Calculated properties

- ZnBeMg4S4Se2 (No. 38): PET-OMat-S+D3(BJ) (machine-learned potential) volume of the conventional unit cell (24 atoms) 412.1 Å³
- Cd2Pb2S3Se (No. 25): SCAN volume of the conventional unit cell 246.4 Å³, number of atoms in the cell 8
- SnSiGe2 (P-4m2): DFT-PBEsol volume of the conventional unit cell 98.49 Å³, number of formula units Z 1, volume per atom 24.62 Å³
- Cu3Ni2Fe3 (No. 10): DFT-r2SCAN volume of the conventional unit cell (Z = 2) 182.4 Å³, volume per atom 11.40 Å³
- PbCuO2 (No. 99): vdW-DF-cx (remark: doubtful: it relaxed to a cell whose proportions differ from the given one's by over 8%) volume of the conventional unit cell (Z = 1) 54.27 Å³, volume per atom 13.57 Å³
- Y2AsPSe8 (No. 5): SevenNet-0+D3(BJ) (machine-learned potential) (remark: doubtful: it relaxed to a cell whose proportions differ from the given one's by over 8%) volume of the conventional unit cell 619.6 Å³, number of formula units Z 2
- Zr2AgGe2 (P4/mbm): DFT-r2SCAN volume of the conventional unit cell 185.6 Å³, number of formula units Z 2
- MoTi5 (No. 2): SevenNet-l3i5 (machine-learned potential) volume of the conventional unit cell 101.5 Å³, number of atoms in the cell 6
- Rb2SeCl4 (No. 139): DFT-r2SCAN volume of the conventional unit cell 468.0 Å³, number of formula units Z 2
- AuCu3Ag4Sb4 (No. 121): DFT-PBEsol volume of the conventional unit cell (24 atoms) 452.1 Å³
- Ag2GaBS4 (I-4): DFT-r2SCAN volume of the conventional unit cell 300.3 Å³, number of formula units Z 2
- Ag3Ni (No. 139): DFT-r2SCAN volume of the conventional unit cell 123.9 Å³, number of formula units Z 2
- BeCu2F6 (No. 62): DFT-PBEsol volume of the conventional unit cell (36 atoms) 422.6 Å³
- Ag2HgGeSe2Te2 (P1): DFT-PBEsol volume of the conventional unit cell 447.5 Å³, number of formula units Z 2, volume per atom 27.97 Å³
- WNb8 (No. 139): DFT-r2SCAN volume of the conventional unit cell (18 atoms) 319.5 Å³
- ZrSeHI (R3m): PET-MAD-S 1.6+D3(BJ) (machine-learned potential) volume of the conventional unit cell (hexagonal axes) 250.7 Å³, number of formula units Z 3